Computed values

We ran HSE06 on C on N's site in Hf2ON2 (P1) (site 1a at 0.98 0.2 0.92) and found that its (+/0) defect level above the top of the valence band is 0.79 eV, its (+/0) defect level below the bottom of the conduction band is 2.38 eV, its (0/-) defect level above the top of the valence band is 1.23 eV and its (0/-) defect level below the bottom of the conduction band is 1.94 eV. We ran optB88-vdW on tetragonal Ti2TaGe2 (P4/mbm, #127) and found that its average DOS within approximately ±0.4 eV of the Fermi level is 0.539 states/eV per atom.